Calculated properties

Crystal; Space group; Functional; Result
U2CaO6; Immm, #71; DFT-r2SCAN; cell volume per atom 12.8 Å^3/atom
Cu3Au-type Pt3Ti; -; PBEsol, Reuss's bound at 300 K; PBEsol-calculated K_Reuss at room temperature 256.4 GPa